First-principles data

Q: What does r²SCAN give for InPd₅Hf₄ (No. 123)?
A: The unit cell volume (Z = 1) is 181.2 Å³ and the volume per atom is 18.12 Å³.

Q: What does HSE06 give for BeHgZnTe3 (Imm2)?
A: The volume of the unit cell (12 atoms) is 343.0 Å³.

Q: What does PBEsol give for TaCs₃Te₂Po₂ (No. 42)?
A: The volume of the unit cell is 1528 Å³, the number of atoms in the cell is 32 and the volume per atom is 47.75 Å³.

Task: estimate the PBEsol result for AuAs (No. 164).
Answer: unit cell volume 84.57 Å³, number of formula units Z 2 and volume per atom 21.14 Å³

Task: estimate the PBEsol result for GaIn₄CuO₈ (No. 216).
Answer: conventional cell volume 712.7 Å³ and number of formula units Z 4

Q: What does PBEsol give for Ti2VWMn4 (R-3m)?
A: The volume of the conventional unit cell (hexagonal axes) is 297.7 Å³ and the number of formula units Z is 3.

Task: estimate the r²SCAN result for SnPd₆Co₃Fe₂ (No. 123).
Answer: cell volume 331.7 Å³ and number of formula units Z 2

Q: What does HSE06 give for CaSrCl₂ (No. 166)?
A: The cell volume (hexagonal axes) is 447.9 Å³ and the number of formula units Z is 3.

Task: estimate the PBEsol result for GaCoNa₂O₄ (No. 12).
Answer: cell volume (16 atoms) 156.4 Å³

Task: estimate the r²SCAN+rVV10 result for Th₃As₄ (No. 62).
Answer: cell volume 753.2 Å³, number of atoms in the cell 28 and volume per atom 26.90 Å³

Task: estimate the MS1 result for AgBSe₂ (No. 122).
Answer: unit cell volume (16 atoms) 305.2 Å³

Task: estimate the r²SCAN result for Sr2YAlAg2Se6 (Cm).
Answer: cell volume V 593.3 Å³ and number of formula units Z 2

Q: What does r²SCAN give for CaCu5-type Cu₅La (No. 191)?
A: The cell volume V (Z = 1) is 93.43 Å³.

Task: estimate the PET-OMat-S (machine-learned potential) result for Ru3Ni3GeSi2 (P-62m).
Answer: unit-cell volume 112.0 Å³, number of atoms in the cell 9 and volume per atom 12.44 Å³

Q: What does r²SCAN+U give for olivine MnLiAsO₄?
A: The unit cell volume (28 atoms) is 325.4 Å³.

Q: What does PBE+D3(BJ) give for MoSTe (No. 186)?
A: The conventional cell volume is 121.7 Å³ and the number of formula units Z is 2.

Q: What does PET-OMat-S (machine-learned potential) give for VO₂(B)?
A: The cell volume (24 atoms) is 288.3 Å³.

Task: estimate the r²SCANh result for Zn₂GeSiSb₃As (No. 1).
Answer: volume of the conventional unit cell 209.8 Å³ and number of atoms in the cell 8

Task: estimate the r²SCAN result for W₃Zn₂Cs₂O₁₂ (No. 146).
Answer: cell volume V (hexagonal axes) 1017 Å³, number of atoms in the cell 57 and volume per atom 17.84 Å³

Q: What does MACE-MPA-0 (machine-learned potential) give for Ge4SnSi2C (Pm) (remark: doubtful: it relaxed to a cell whose proportions differ from the given one's by over 8%)?
A: The unit cell volume is 162.4 Å³, the number of formula units Z is 1 and the volume per atom is 20.30 Å³.

Q: What does PET-OMat-S (machine-learned potential) give for Nb2WO8 (Cm)?
A: The conventional cell volume is 322.3 Å³, the number of atoms in the cell is 22 and the volume per atom is 14.65 Å³.

Task: estimate the r²SCAN result for Ir₆Zr₅Sc (No. 12).
Answer: unit cell volume (24 atoms) 422.2 Å³ and volume per atom 17.59 Å³

Q: What does r²SCAN give for Os₂V (No. 141)?
A: The cell volume (24 atoms) is 332.6 Å³.

Q: What does PBE give for AuK₃O₂ (No. 136)?
A: The cell volume (12 atoms) is 282.0 Å³.

Task: estimate the r²SCAN+rVV10 result for ZrP₂S₈ (No. 118).
Answer: cell volume V 1111 Å³ and number of formula units Z 4

Task: estimate the PET-MAD-S 1.6 (machine-learned potential) result for WO3 (Pm-3m).
Answer: conventional cell volume (Z = 1) 54.68 Å³

Task: estimate the HSE06 result for rock-salt CdSe.
Answer: unit cell volume (Z = 4) 184.0 Å³

Q: What does PET-MAD-S 1.6 (machine-learned potential) give for Sb₄SeTe₅ (No. 12)?
A: The unit cell volume is 663.8 Å³, the number of formula units Z is 2 and the volume per atom is 33.19 Å³.

Task: estimate the PBE result for Y2Sc2Al3N7 (R-3m).
Answer: volume of the conventional unit cell (hexagonal axes) 466.8 Å³ and number of formula units Z 3

Q: What does rVV10 give for In₂Zn₃S₆ (No. 156)?
A: The unit cell volume is 246.1 Å³ and the number of formula units Z is 1.

Q: What does PBEsol give for VTi₂Si₂ (No. 127)?
A: The volume of the conventional unit cell (10 atoms) is 141.7 Å³ and the volume per atom is 14.17 Å³.

Q: What does SevenNet-l3i5+D3(BJ) (machine-learned potential) give for CeOI₂ (No. 160)?
A: The unit cell volume (hexagonal axes) is 327.6 Å³, the number of formula units Z is 3 and the volume per atom is 27.30 Å³.